Formula  Space group  Theory  Result
triclinic K4CuP2S8  P-1, no. 2  r2SCAN+rVV10  formation energy -0.95 eV/atom
tetragonal BaMgO2  P4/nmm, no. 129  DD-r2SCANH  theoretical energy band gap 5.39 eV
Na5TcO6  C2/m  DFT (r2SCAN)  energy above the convex hull 0.0 meV atom⁻¹; energy of cohesion 4.13 eV/atom; mass density 3.64 g/cm3
YPdPtAl  P63mc  DFT (r2SCAN)  rigidity modulus 44.5 GPa; modulus of elasticity in tension 119 GPa; lateral contraction ratio ν 0.34; mass density 9.28 g/cm3; bulk modulus (K) 124 GPa; elastic anisotropy (universal index) 0.07
orthorhombic NaTbCdTe3  Cmcm, no. 63  r2SCAN+rVV10  bulk modulus 26 GPa
triclinic C9H10ClN3O  P-1, no. 2  r2SCAN+rVV10 shifted to the HSE06 gap  long-wavelength limit of the optical refractive index n∞ 1.74; clamped-ion dielectric permittivity ε(∞) 3.04; index of refraction at 589 nm 1.77; zero-frequency electronic birefringence Δn(0) 0.247; refractive-index anisotropy at 589 nm 0.274; Abbe's number 33
orthorhombic Cu4ZnFeGe2S8  Amm2, no. 38  hybrid DFT (HSE06)  theoretical energy band gap 1.87 eV
Pt5Al  Cmmm  DFT (r2SCAN)  formation energy -0.49 eV/atom